Computed values

compound	symmetry	theory	remark	result
NaAg4	P21/m	r²SCAN	-	total spin moment 0.00 μB/formula unit
alpha-GeTe	R3m	r²SCAN	-	M_tot 0.00 μB per formula unit
monoclinic Sr2MnZn2F10	No. 12	r²SCAN	-	total magnetic moment 0.00 μB per formula unit
tetragonal CoPd3	No. 123	r²SCAN	-	magnetic moment per formula unit 2.98 μB
hexagonal VHTe2	No. 194	r2SCAN+rVV10	-	magnetic moment 0.00 μB/formula unit
Zr7Sn2N6	P-3m1	r²SCAN	-	total magnetic moment 0.00 μB per formula unit
rhombohedral Cr6US8	No. 148	r²SCAN	-	magnetic moment per formula unit 0.00 μB
Rb2NaFeF6	Fm-3m	PBEsol	other calculations of this phase find no net moment	total magnetic moment 5.0 μB per formula unit